First-principles data

Calculations on Ti4GaSn (space group P-6m2) with optB86b-vdW yield a conventional cell volume of 101.8 Å³, a number of formula units Z of 1 and a volume per atom of 16.97 Å³.